DFT results

Ba₂La₂NiTe₂O₁₂ (R-3); r²SCAN+U; u_rms of Ba along c at 298 K: 0.095 Å; r.m.s. amplitude of thermal vibration of Ba transverse to the c-axis at T = 298 K: 0.084 Å; u_rms of La along c at 298 K: 0.071 Å; r.m.s. amplitude of thermal vibration of La transverse to the c-axis at T = 298 K: 0.072 Å; u_rms of Ni along c at 298 K: 0.073 Å; r.m.s. amplitude of thermal vibration of Ni transverse to the c-axis at T = 298 K: 0.067 Å
SiGe₃ with an Y₀.₈Ta₀.₂O₁.₇ overlayer; dielectric-dependent PBE0 (remark: a learned potential made the glass; this method failed its lab check); computed gate dielectric bandgap: 5.838 eV
C₆H₅NO₄S (P2₁/c); r²SCAN+rVV10; 2p orbital population per C atom (occupied states): 2.6; occupied C 2p band centre relative to the VBM: -4.73 eV; 1s orbital population per H atom (occupied states): 0.6; occupied H 1s band centre relative to the VBM: -5.86 eV; 2p orbital population per O atom (occupied states): 4.5; occupied O 2p band centre relative to the VBM: -3.67 eV
tetragonal Ti₂N(111) on a cubic GaP(110) substrate; r²SCAN+rVV10; d_min (film–substrate): 2.40 Å; dipole-induced potential shift at the interface: -0.113 eV
AlB2-type TiB₂; rMS-RPBEl; density of states N(E) averaged over approximately EF ± 0.4 eV: 0.138 states/eV per atom
CuCdF4 (I4/mcm), (100) surface, ending in 2 F over CuCd; r2SCAN meta-GGA; γ_surf: 0.6 J m-2
Li₃TaO₄ (P2/c), at 300 K; r2SCAN meta-GGA; phonon thermal conductivity in the a direction inside one 100 nm grain: 2.6 W m-1 K-1; b-axis κph within one 100 nm crystallite: 2.2 W m-1 K-1; c-axis lattice thermal conductivity of a single 100 nm grain: 3.2 W m-1 K-1
Sc5Ga3 (P63/mcm); r2SCAN meta-GGA; R(450 nm): 39 %; R(550 nm): 49 %; R(633 nm): 59 %; R(650 nm): 59 %
CuMg₂InSe₄ (Cm); r²SCAN+rVV10; elastic modulus c44: 16.6 GPa; elastic modulus c55: 21.6 GPa; elastic modulus c66: 15.7 GPa; elastic modulus c15: 4.1 GPa; elastic modulus c25: -3.2 GPa; elastic modulus c35: -2.7 GPa
Cu6SnWS8 (F-43m); r2SCAN meta-GGA; frequency of the most intense IR-active phonon: 329 cm-1; intensity of the strongest infrared line: 586 km/mol; IR intensity summed over all modes: 1481 km/mol; maximum polar LO phonon wavenumber: 429 cm-1
Sc₂Ge₃ (Immm), (0 1 0) face, Ge termination above Sc₂Ge; r2SCAN meta-GGA; vacuum work function: 4.5 eV
GeAsSe (C2/m); r²SCAN + SOC (remark: The undoped crystal's own electrons and holes change the coefficient by 10 μV/K or more up to 10¹⁸ per cm³ at 600 K and up to 10¹⁹ at 900 K, and the second set's often at heavier doping and lower temperature too. Those values, of which some even have their sign reversed, hang on the gap, and on giving electrons and holes the same relaxation time. r2SCAN usually makes a gap too narrow. HSE06 gives these bands a gap of 1.06 eV); undoped electrical conductivity over relaxation time at 600 K: 0.024 ×10¹⁸ per Ω m s; undoped electrical conductivity over relaxation time at 900 K: 0.36 ×10¹⁸ per Ω m s
ML WS₂ with a Pr₀.₈B₀.₂O₁.₅ overlayer; dielectric-dependent PBE0 (remark: a learned potential made the glass; this method failed its lab check; 4f levels left out); computed gate dielectric bandgap: 5.466 eV
Cd3FeCu2O6 (C2/m); GGA-PBEsol (remark: without LO-TO splitting); ω_max(Γ): 598 cm-1
Ir₂AuSi₄ (R-3m); r2SCAN meta-GGA; atomic volume: 16 Å^3/atom
CaSO₄ (P6₄22), neutral native S interstitial, 54-atom cell, from the pure elements; HSE06 hybrid DFT; formation energy: 3.2 eV
ZnWSe₄ (P2/c); GGA-PBEsol; crystallographic density Dx: 7.148 g/cc; mean distance to the closest neighbouring atom: 2.434 Å; a: 5.647 Å; length of lattice vector b: 7.530 Å; lattice constant c: 6.174 Å; interaxial angle β in the conventional cell: 90.65 deg
HfZrSn₂Te₈ (I-4m2); GGA-PBEsol; formation energy from the elements: -0.3 eV per atom
Co6RhPt (P-6m2); r2SCAN meta-GGA; 3d orbital population per Co atom (occupied states): 7.7; Co 3d-band center vs. EF (occupied states): -2.68 eV; 4d orbital population per Rh atom (occupied states): 8.4; Rh 4d-band center vs. EF (occupied states): -2.84 eV; 5d orbital population per Pt atom (occupied states): 9.0; Pt 5d-band center vs. EF (occupied states): -4.12 eV
RbMgScBr₆ (P-31c); r²SCAN+rVV10; electron effective mass m*: 23.00 mₑ
C22H30N2O12 (P-1); r²SCAN+rVV10; hole effective mass at 11° from [1−1−1]: 19 mₑ
Fe₃InO₆ (Cm); r²SCAN+U; crystallographic density Dx: 5.28 g/cc
TiGeO₄ (I-4), -0.75% biaxial strain in the (001) plane; PBEsol+DMFT; largest lasting magnetic moment of any d shell in the paramagnetic regime: 0.046 μB; largest unscreened (instantaneous) d-shell local moment: 1.206 μB
Mg₅In₂Ga (I4/mmm), (1 0 0) face, 8.9 Å film; HSE06 hybrid DFT (remark: doubtful: it includes the strain energy of another functional's geometry); γ_surf: 0.6 J m-2
RbLaCl₄ (Pnma); r²SCAN+rVV10; E_hull: 0.0 meV/atom; E_coh: 4.43 eV per atom; crystallographic density Dx: 3.71 g/cc
Li2B4O7 (I41cd); r2SCAN meta-GGA; high-frequency edge of the phonon DOS: 1506 cm-1; average phonon frequency: 647 cm-1; TD derived from the average phonon frequency: 1240 K; max. phononic bandgap width: 94 cm-1; ZPE: 120.2 meV/atom; cv at 298 K: 1.01 kJ/(kg K)
NiGaGe (P4/nmm); PBEsol+DMFT; largest lasting magnetic moment of any d shell in the paramagnetic regime: 0.028 μB; largest unscreened (instantaneous) d-shell local moment: 0.969 μB; mass enhancement m*/m: 1.109
Al6Ge5 (R-3c); GW (G0W0@r²SCAN); computed Eg^dir: 1.11 eV; quasiparticle renormalization factor Z at the VBM: 0.76; CBM quasiparticle weight Z: 0.77; computed Eg^SOC: 0.81 eV; computed minimum direct band gap with spin-orbit coupling: 1.09 eV
BaSn₀.₇Zr₀.₃(PO₄)₂ (C2/m), chemically disordered alloy; r2SCAN meta-GGA; formation energy from the elements: -2.7 eV per atom
Mo₉Ge (C2/m); r2SCAN meta-GGA; atomic volume: 15 Å^3/atom
Ca2Cu2Zn (Immm); r2SCAN meta-GGA; formation energy from the elements: -0.2 eV per atom
MnAl2Se3S (P1), at 300 K; r2SCAN meta-GGA; median heat-carrier MFP: 110 nm; median vg of heat-carrying phonons: 2.5 km s⁻¹; median τ of heat-carrying phonons: 41 ps